Computed values

Q: What does MS2 give for O₄VYb [I4₁/amd]?
A: The total magnetic moment per formula unit is 1.00 μB.

Q: What does HISS give for Br₂Cl₄K₂Mn [I4/mmm] (remark: another spin order may be lower)?
A: The total magnetic moment per formula unit is 3.00 μB.

Task: estimate the DFT (PBE) result for Rh₃Sc₂Sn₃ [P6₃/mcm].
Answer: total magnetic moment per formula unit 0.00 μB

Task: estimate the r2SCAN meta-GGA result for MgS₄Sc₂ thiospinel.
Answer: total magnetic moment per formula unit 0.00 μB

Q: What does r2SCAN meta-GGA give for Ca₅Ge₃ [I4/mcm]?
A: The total magnetic moment per formula unit is 0.00 μB.

Task: estimate the r²SCAN+rVV10 result for Ca₃GeS₂Se₂ [P2₁].
Answer: total magnetic moment per formula unit 0.00 μB

Q: What does DFT (PBEsol) give for MnSnTe₄Tl₂ [I4̄2m]?
A: The total magnetic moment per formula unit is 0.00 μB.

Q: What does r2SCAN meta-GGA give for Be₂CdO₃ [Pm]?
A: The total magnetic moment per formula unit is 0.00 μB.